First-principles data

Within r2SCAN shifted to the HSE06 gap, TaInF₆ in Fm3̄m is found to have a long-wavelength limit of the optical refractive index n∞ of 1.46, a high-frequency dielectric constant ε∞ of 2.14, an optical constant n at 589 nm of 1.48, an Abbe number Vd of 30, a lowest photon energy with direct absorption coefficient α_dir ≥ 1 μm⁻¹ of 4.93 eV and a calculated absorption onset relative to the band gap of 0.04 eV.
Within r2SCAN+rVV10 shifted to the HSE06 gap, C13H11N in Pc is found to have a long-wavelength limit of the optical refractive index n∞ of 1.93, a high-frequency dielectric constant ε∞ of 3.72, an optical constant n at 589 nm of 2.07, an optical birefringence (λ → ∞) of 0.654, a double refraction for 589 nm light of 0.905 and a lowest photon energy with direct absorption coefficient α_dir ≥ 1 μm⁻¹ of 3.19 eV.
ordered BaTe₀.₅S₀.₅ in R3̄m was studied in r2SCAN+rVV10 shifted to the HSE06 gap, where its long-wavelength limit of the optical refractive index n∞ equals 2.24, its high-frequency dielectric constant ε∞ equals 5.04, its optical constant n at 589 nm equals 2.41, its optical birefringence (λ → ∞) equals 0.012, its double refraction for 589 nm light equals 0.003 and its lowest photon energy with direct absorption coefficient α_dir ≥ 1 μm⁻¹ equals 2.70 eV.
InNa₂KCl₆ in R3 was studied in r2SCAN+rVV10 shifted to the HSE06 gap, where its long-wavelength limit of the optical refractive index n∞ equals 1.65, its high-frequency dielectric constant ε∞ equals 2.73, its optical constant n at 589 nm equals 1.68, its optical birefringence (λ → ∞) equals 0.000, its double refraction for 589 nm light equals 0.000 and its Abbe number Vd equals 40.
Cd₃Ag₂P₁₀ in R3m was studied in r2SCAN shifted to the HSE06 gap, where its long-wavelength limit of the optical refractive index n∞ equals 3.25, its high-frequency dielectric constant ε∞ equals 10.6, its optical constant n at 589 nm equals 3.92, its optical birefringence (λ → ∞) equals 0.032, its double refraction for 589 nm light equals 0.081 and its lowest photon energy with direct absorption coefficient α_dir ≥ 1 μm⁻¹ equals 1.71 eV.
Within r2SCAN+U shifted to the HSE06 gap, FeYBa₂O₆ in Fm3̄m is found to have a long-wavelength limit of the optical refractive index n∞ of 2.44, a high-frequency dielectric constant ε∞ of 5.96, an optical constant n at 589 nm of 2.80, a lowest photon energy with direct absorption coefficient α_dir ≥ 1 μm⁻¹ of 2.34 eV, a calculated absorption onset relative to the band gap of 0.36 eV and a lowest photon energy with direct absorption coefficient α_dir ≥ 10 μm⁻¹ of 2.49 eV.
C₁₂H₁₇N₃O₃ in P1̄ was studied in r2SCAN+rVV10 shifted to the HSE06 gap, where its long-wavelength limit of the optical refractive index n∞ equals 1.84, its high-frequency dielectric constant ε∞ equals 3.38, its optical constant n at 589 nm equals 2.01, its optical birefringence (λ → ∞) equals 0.552, its double refraction for 589 nm light equals 0.914 and its lowest photon energy with direct absorption coefficient α_dir ≥ 1 μm⁻¹ equals 2.78 eV.
BiB₄O₉H₃ in P1̄ was studied in r2SCAN shifted to the HSE06 gap with spin–orbit coupling, where its long-wavelength limit of the optical refractive index n∞ equals 1.73, its high-frequency dielectric constant ε∞ equals 2.99, its optical constant n at 589 nm equals 1.75, its optical birefringence (λ → ∞) equals 0.105, its double refraction for 589 nm light equals 0.110 and its Abbe number Vd equals 39.
TiMn₃Ca₂Sr₂O₁₂ in Pm was studied in r2SCAN+U shifted to the HSE06 gap, where its long-wavelength limit of the optical refractive index n∞ equals 2.50, its high-frequency dielectric constant ε∞ equals 6.24, its optical constant n at 589 nm equals 2.80, its optical birefringence (λ → ∞) equals 0.029, its double refraction for 589 nm light equals 0.087 and its lowest photon energy with direct absorption coefficient α_dir ≥ 1 μm⁻¹ equals 2.37 eV.
Within r2SCAN+rVV10 shifted to the HSE06 gap, Cs2IBr in R-3m is found to have a long-wavelength limit of the optical refractive index n∞ of 1.67, a high-frequency dielectric constant ε∞ of 2.78, an optical constant n at 589 nm of 1.70, an optical birefringence (λ → ∞) of 0.003, a double refraction for 589 nm light of 0.004 and an Abbe number Vd of 31.
Within r2SCAN shifted to the HSE06 gap, AcSbF₈ in P2₁/m is found to have a long-wavelength limit of the optical refractive index n∞ of 1.46, a high-frequency dielectric constant ε∞ of 2.15, an optical constant n at 589 nm of 1.47, an optical birefringence (λ → ∞) of 0.018, a double refraction for 589 nm light of 0.019 and an Abbe number Vd of 84.
Within r2SCAN shifted to the HSE06 gap, CsReOF6 in P21/c is found to have a long-wavelength limit of the optical refractive index n∞ of 1.65, a high-frequency dielectric constant ε∞ of 2.71, an optical constant n at 589 nm of 1.67, an optical birefringence (λ → ∞) of 0.138, a double refraction for 589 nm light of 0.153 and an Abbe number Vd of 38.
Within r2SCAN shifted to the HSE06 gap, DyYO₂CN₂ in P3m1 is found to have a long-wavelength limit of the optical refractive index n∞ of 1.95, a high-frequency dielectric constant ε∞ of 3.79, an optical constant n at 589 nm of 1.98, an optical birefringence (λ → ∞) of 0.321, a double refraction for 589 nm light of 0.350 and an Abbe number Vd of 38.
MoPdBaO₆ in P312 was studied in r2SCAN shifted to the HSE06 gap, where its long-wavelength limit of the optical refractive index n∞ equals 2.33, its high-frequency dielectric constant ε∞ equals 5.42, its optical constant n at 589 nm equals 2.49, its optical birefringence (λ → ∞) equals 0.266, its double refraction for 589 nm light equals 0.335 and its Abbe number Vd equals 9.6.
Within r2SCAN shifted to the HSE06 gap, Ce2BeS4 in P21/m is found to have a long-wavelength limit of the optical refractive index n∞ of 2.46, a high-frequency dielectric constant ε∞ of 6.03, an optical constant n at 589 nm of 2.63, an optical birefringence (λ → ∞) of 0.136, a double refraction for 589 nm light of 0.241 and a lowest photon energy with direct absorption coefficient α_dir ≥ 1 μm⁻¹ of 1.93 eV.
C10H11N3O3 in Cc was studied in r2SCAN+rVV10 shifted to the HSE06 gap, where its long-wavelength limit of the optical refractive index n∞ equals 1.87, its high-frequency dielectric constant ε∞ equals 3.51, its optical constant n at 589 nm equals 1.98, its optical birefringence (λ → ∞) equals 0.441, its double refraction for 589 nm light equals 0.576 and its Abbe number Vd equals 8.9.
Within r2SCAN shifted to the HSE06 gap, WPaKO₆ in Imma is found to have a long-wavelength limit of the optical refractive index n∞ of 2.01, a high-frequency dielectric constant ε∞ of 4.03, an optical constant n at 589 nm of 2.08, an optical birefringence (λ → ∞) of 0.010, a double refraction for 589 nm light of 0.008 and an Abbe number Vd of 18.
Within r2SCAN+U shifted to the HSE06 gap, Fe₄CaO₆ in Cmcm is found to have a long-wavelength limit of the optical refractive index n∞ of 2.34, a high-frequency dielectric constant ε∞ of 5.46, an optical constant n at 589 nm of 2.27, an optical birefringence (λ → ∞) of 0.130, a double refraction for 589 nm light of 0.480 and a lowest photon energy with direct absorption coefficient α_dir ≥ 1 μm⁻¹ of 1.47 eV.
Within r2SCAN+rVV10 shifted to the HSE06 gap, CsLiHgTe2 in I-4m2 is found to have a long-wavelength limit of the optical refractive index n∞ of 2.62, a high-frequency dielectric constant ε∞ of 6.84, an optical constant n at 589 nm of 3.02, an optical birefringence (λ → ∞) of 0.015, a double refraction for 589 nm light of 0.157 and a lowest photon energy with direct absorption coefficient α_dir ≥ 1 μm⁻¹ of 1.56 eV.
Na3VSiO4(BO3) in P21/m was studied in r2SCAN+U shifted to the HSE06 gap, where its long-wavelength limit of the optical refractive index n∞ equals 1.72, its high-frequency dielectric constant ε∞ equals 2.96, its optical constant n at 589 nm equals 1.76, its optical birefringence (λ → ∞) equals 0.119, its double refraction for 589 nm light equals 0.131 and its Abbe number Vd equals 27.
YBaCl₅ in C2/c was studied in r2SCAN+rVV10 shifted to the HSE06 gap, where its long-wavelength limit of the optical refractive index n∞ equals 1.75, its high-frequency dielectric constant ε∞ equals 3.06, its optical constant n at 589 nm equals 1.78, its optical birefringence (λ → ∞) equals 0.046, its double refraction for 589 nm light equals 0.050 and its Abbe number Vd equals 39.
SnPdS₃ in C2/m was studied in r2SCAN+rVV10 shifted to the HSE06 gap, where its long-wavelength limit of the optical refractive index n∞ equals 2.72, its high-frequency dielectric constant ε∞ equals 7.41, its optical constant n at 589 nm equals 3.04, its optical birefringence (λ → ∞) equals 0.428, its double refraction for 589 nm light equals 0.534 and its lowest photon energy with direct absorption coefficient α_dir ≥ 1 μm⁻¹ equals 2.43 eV.
Tm₂Na₃SbTe₆ in C2/m was studied in r2SCAN+rVV10 shifted to the HSE06 gap, where its long-wavelength limit of the optical refractive index n∞ equals 2.95, its high-frequency dielectric constant ε∞ equals 8.70, its optical constant n at 589 nm equals 3.54, its optical birefringence (λ → ∞) equals 0.267, its double refraction for 589 nm light equals 0.559 and its lowest photon energy with direct absorption coefficient α_dir ≥ 1 μm⁻¹ equals 2.43 eV.
Bi₂LaCs₃O₆ in P3̄m1 was studied in r2SCAN+rVV10 shifted to the HSE06 gap, where its long-wavelength limit of the optical refractive index n∞ equals 1.95, its high-frequency dielectric constant ε∞ equals 3.82, its optical constant n at 589 nm equals 2.02, its optical birefringence (λ → ∞) equals 0.049, its double refraction for 589 nm light equals 0.061 and its Abbe number Vd equals 20.